Calculated properties

We ran r2SCAN+rVV10 on HfTe4 (Cccm) and found that its volume of the conventional unit cell (Z = 4) is 684.6 Å³.